According to r2SCAN with HSE06 band edges, the point defect v_Al in Al1 B1 Ba1 F2 O3 (No. 190) has a number of unpaired spins in charge state +2 of 1, a number of unpaired spins in charge state +1 of 0.00, a number of unpaired spins in charge state 0 of 3, a number of unpaired spins in charge state -1 of 2, a number of unpaired spins in charge state -2 of 1 and a number of unpaired spins in charge state -3 of 0.00.